Formula; Space group; Case; Theory; Remark; Result; observed
Cu1 S3 Sb1; R-3; at 300 kelvin; r2SCAN+rVV10; -; "phonon thermal conductivity (κph) 12 W/m·K; lattice thermal conductivity without isotope scattering 13 W/m·K; lattice thermal conductivity at a grain size of 100 nm 5.6 W/m·K; phonon thermal diffusivity Dph 6.9 mm²/s; ρc_v 1.81 MJ/(m³ K); heat-capacity-weighted anharmonic linewidth (% of frequency) 1.2"; -
BABF; P-62c; at 600 kelvin; DFT-r2SCAN; -; "phonon thermal conductivity (κph) 1.7 W/m·K; lattice thermal conductivity without isotope scattering 1.8 W/m·K; lattice thermal conductivity at a grain size of 100 nm 1.6 W/m·K; phonon thermal diffusivity Dph 0.58 mm²/s; ρc_v 3.00 MJ/(m³ K); heat-capacity-weighted anharmonic linewidth (% of frequency) 5.4"; -
Ba2 Cr1 Nb1 O6; P63/mmc; at 600 kelvin; r2SCAN+U; -; "phonon thermal conductivity (κph) 2.8 W/m·K; lattice thermal conductivity without isotope scattering 2.8 W/m·K; lattice thermal conductivity at a grain size of 100 nm 2.3 W/m·K; phonon thermal diffusivity Dph 0.97 mm²/s; ρc_v 2.88 MJ/(m³ K); heat-capacity-weighted anharmonic linewidth (% of frequency) 3.7"; -
Mn1 Sb1 Se4; P2/m; at 600 kelvin; r2SCAN+rVV10; "metallic, and in good metals electrons carry most of the heat; the lattice part leaves out scattering by electrons, so may be too high"; "lattice thermal conductivity (κl) along [100] 0.58 W/m·K; LTC along the b-axis 4.6 W/m·K; lattice thermal conductivity along [001] 4.0 W/m·K"; -
As1 Bi1 Mg1 O5; P-1; at 300 kelvin; DFT-r2SCAN; -; "lattice thermal conductivity (κl) along [100] 4.6 W/m·K; LTC along the b-axis 4.2 W/m·K; lattice thermal conductivity along [001] 4.5 W/m·K"; -
Dy3CuSnSe7; P63; at 600 K; DFT-r2SCAN; -; "phonon thermal conductivity (κph) 0.42 W/m·K; lattice thermal conductivity without isotope scattering 0.42 W/m·K; lattice thermal conductivity at a grain size of 100 nm 0.40 W/m·K; phonon thermal diffusivity Dph 0.25 mm²/s; ρc_v 1.69 MJ/(m³ K); heat-capacity-weighted anharmonic linewidth (% of frequency) 6.4"; -
Fe1 Pt1 Sb2 Ti2; I-42d; at 600 kelvin; DFT-r2SCAN; -; "lattice thermal conductivity (κl) along [100] 5.0 W/m·K; LTC along the b-axis 5.0 W/m·K; lattice thermal conductivity along [001] 4.7 W/m·K"; -
filled skutterudite CeRu4P12; -; at 600 kelvin; DFT-r2SCAN; -; "phonon thermal conductivity (κph) 7.2 W/m·K; lattice thermal conductivity without isotope scattering 7.4 W/m·K; lattice thermal conductivity at a grain size of 100 nm 5.0 W/m·K; phonon thermal diffusivity Dph 2.8 mm²/s; ρc_v 2.57 MJ/(m³ K); heat-capacity-weighted anharmonic linewidth (% of frequency) 0.75"; -
Cs2 Ge1 Li2 O4; P-1; at 300 kelvin; DFT-r2SCAN; -; "lattice thermal conductivity (κl) along [100] 1.3 W/m·K; LTC along the b-axis 1.2 W/m·K; lattice thermal conductivity along [001] 0.79 W/m·K"; -
Ca3 F3 N1; Pm-3m; at 600 kelvin; DFT-r2SCAN; -; "phonon thermal conductivity (κph) 5.9 W/m·K; lattice thermal conductivity without isotope scattering 5.9 W/m·K; lattice thermal conductivity at a grain size of 100 nm 4.2 W/m·K; phonon thermal diffusivity Dph 2.3 mm²/s; ρc_v 2.56 MJ/(m³ K); heat-capacity-weighted anharmonic linewidth (% of frequency) 7.8"; -
rhombohedral Sb2Te3; R-3m; at 300 K; r2SCAN+rVV10; -; "phonon thermal conductivity (κph) 1.6 W/m·K; lattice thermal conductivity without isotope scattering 1.6 W/m·K; lattice thermal conductivity at a grain size of 100 nm 1.2 W/m·K; phonon thermal diffusivity Dph 1.3 mm²/s; ρc_v 1.24 MJ/(m³ K); heat-capacity-weighted anharmonic linewidth (% of frequency) 3.3"; thermal conductivity = 0.024 W/(cm K) (298 K, lattice part)
Ca2 Cr3 O8; P-1; at 600 kelvin; r2SCAN+U; -; "lattice thermal conductivity (κl) along [100] 5.5 W/m·K; LTC along the b-axis 5.1 W/m·K; lattice thermal conductivity along [001] 4.3 W/m·K"; -